Computed values

Calculations on NaLiPdSe₂ (No. 36) with r2SCAN+rVV10 yield a unit cell volume of 398.2 Å³ and a number of atoms in the cell of 20.
Calculations on KInSb (No. 12) with DFT-PBEsol yield a unit-cell volume (12 atoms) of 424.8 Å³.
With r2SCAN+rVV10, we obtain for Pd(NH3)2(NO2)2 (P-1) a unit-cell volume (15 atoms) of 143.2 Å³ and a volume per atom of 9.550 Å³.
With DFT-r2SCAN, we obtain for MnNi6Zn (Fm-3m) a cell volume of 354.6 Å³ and a number of atoms in the cell of 32.
With DFT-PBEsol, we obtain for TlInP₂ (No. 123) a volume of the conventional unit cell of 90.86 Å³, a number of formula units Z of 1 and a volume per atom of 22.72 Å³.
Calculations on LaNi4Be (P6/mmm) with DFT-r2SCAN yield a conventional cell volume (Z = 2) of 160.8 Å³ and a volume per atom of 13.40 Å³.
With r2SCAN+rVV10, we obtain for LiAsTeO₆ (No. 146) a unit cell volume (hexagonal axes) of 307.0 Å³ and a number of atoms in the cell of 27.
Calculations on SnBi2Te4 (Cmme) with DFT-PBE yield a conventional cell volume (28 atoms) of 1010 Å³ and a volume per atom of 36.06 Å³.
Calculations on KLiMnTe₂ (No. 119) with r2SCAN+rVV10 yield a volume of the unit cell of 289.0 Å³ and a number of atoms in the cell of 10.
With DFT-r2SCAN, we obtain for Ba₂BiScO₆ (No. 225) a cell volume of 589.2 Å³ and a number of formula units Z of 4.
With DFT-PBEsol, we obtain for BaPtIn (No. 187) a conventional cell volume (Z = 1) of 86.46 Å³.
Calculations on SrGaSb (No. 62) with PET-OMAD-S (machine-learned potential) yield a volume of the unit cell of 353.0 Å³ and a number of atoms in the cell of 12.
With AM05, we obtain for HgPbF₆ (No. 148) a unit cell volume (hexagonal axes) of 363.9 Å³ and a number of formula units Z of 3.
Calculations on Pt3Tl (Pm-3m) with DFT-HSE06 yield a unit-cell volume of 66.41 Å³ and a number of atoms in the cell of 4.
With PBE+D3(BJ), we obtain for TaWSSe₃ (No. 156) a volume of the unit cell of 119.3 Å³ and a number of atoms in the cell of 6.
Calculations on NaAu₂Sn (No. 63) with DFT-r2SCAN yield a conventional cell volume (16 atoms) of 351.7 Å³.
With PET-MAD-S 1.6 (machine-learned potential), we obtain for CsI (Fm-3m) a volume of the unit cell of 469.0 Å³, a number of atoms in the cell of 8 and a volume per atom of 58.63 Å³.
Calculations on PbSnO₂ (No. 129) with MACE-MPA-0+D3(BJ) (machine-learned potential) yield a unit-cell volume of 156.4 Å³ and a number of formula units Z of 2.
Calculations on K2SnCl2I4 (C2/m) with r2SCAN+D3(BJ)-ATM yield a cell volume V of 658.3 Å³ and a number of atoms in the cell of 18.
Calculations on Fe5Ni6Al (Immm) with DFT-PBEsol yield a volume of the conventional unit cell of 261.6 Å³, a number of formula units Z of 2 and a volume per atom of 10.90 Å³.
With PET-OMat-S (machine-learned potential), we obtain for Au₂AgCoIn₂ (No. 115) (remark: not the ground state) a cell volume V (Z = 1) of 128.6 Å³.
Calculations on tristrontium tungstate (Sr₃WO₆) (No. 148) with r2SCAN+rVV10 yield a unit cell volume (hexagonal axes) of 442.5 Å³ and a number of formula units Z of 3.
With PET-OMat-S (machine-learned potential), we obtain for HgSc₄Sb₄S (No. 160) a unit cell volume (hexagonal axes, Z = 3) of 1033 Å³.
Calculations on TiNbC (No. 156) with DFT-r2SCAN yield a unit cell volume of 40.62 Å³ and a number of atoms in the cell of 3.
Calculations on Ag2S (Pn-3m) with DFT-PBEsol yield a cell volume V of 151.2 Å³ and a number of atoms in the cell of 6.
With DFT-r2SCAN, we obtain for HgPbBi (No. 187) a unit cell volume of 90.24 Å³, a number of formula units Z of 1 and a volume per atom of 30.08 Å³.
With r2SCAN+rVV10, we obtain for Cs3Cd2PuBr9 (P-3m1) a cell volume V (Z = 1) of 538.2 Å³.
Calculations on HgCd₃Se₄ (No. 31) with r2SCAN+rVV10 yield a cell volume V of 457.0 Å³ and a number of formula units Z of 2.
With r2SCAN-L, we obtain for zinc-blende strontium oxide (No. 216) a cell volume (Z = 4) of 174.7 Å³ and a volume per atom of 21.84 Å³.
Calculations on SrPtSn₂Ge (No. 107) with HISS yield a unit-cell volume (10 atoms) of 237.7 Å³ and a volume per atom of 23.77 Å³.
With HSEsol, we obtain for YHf2Rh3 (P4/mmm) a unit cell volume (6 atoms) of 107.1 Å³.
Calculations on NaTc₃O₉ (No. 164) with DFT-r2SCAN yield a cell volume (13 atoms) of 159.5 Å³.